Computed values

HfRhIrCu (Pmmm) by r²SCAN => avg. Bader vol. (Hf) 11.6 Å^3, avg. Bader vol. (Rh) 16.5 Å^3, avg. Bader vol. (Ir) 19.1 Å^3, avg. Bader vol. (Cu) 11.7 Å^3
FeNi (P63/mmc, no. 194) by r²SCAN => E_form 0.01 eV atom⁻¹
Ca3Cu4Sn4 (Immm) by r2SCAN, from the Fermi surface => average plasma frequency 3.80 eV
Sr3In2Ge (Cmcm, no. 63) by r²SCAN => In-site V_zz -8.57 ×10²¹ V/m², In quadrupolar asymmetry parameter η_Q 0.70, size of the In NMR quadrupolar coupling C_Q 160 MHz, highest ν_NQR(In) 25.6 MHz, Ge-site V_zz -6.75 ×10²¹ V/m², Ge quadrupolar asymmetry parameter η_Q 0.43
InGeS (P4/nmm, no. 129), cell parameters taken from YGeS by MACE-MPA-0 (machine-learned potential) => frequency of the lowest Γ-point optical mode (negative values denote imaginary frequencies) -47.97 cm⁻¹
ScTiMo2C3 (Cm, no. 8) by r²SCAN => interband ε_2 at 3 eV 14, interband ε_2 at 5 eV 11
CeCdPO (R-3m, no. 166) by MACE-MPA-0 (machine-learned potential) => Hill shear modulus 30.46 GPa, E_VRH 81.33 GPa, C11 123.2 GPa, C12 48.85 GPa, C13 67.43 GPa, C33 128.6 GPa
LiRhSnO4 (Imma, no. 74) by r²SCAN => incompressibility 117 GPa